Calculated properties

compound	space group	method	Fermi-level density of states g(E_F) in the presence of SOC [per eV per atom]
Ca₆Ir₂Au	Immm	r2SCAN	0.43
PdPt₄B	C2/c	r2SCAN	0.68